With r2SCAN meta-GGA, we obtain for MgCu2-type ScAl2 a ΔEf of -0.5 eV per atom. When it is measured, the formation enthalpy is -141.6 kJ/mol, or -0.4892 eV/atom (reaction calorimetry).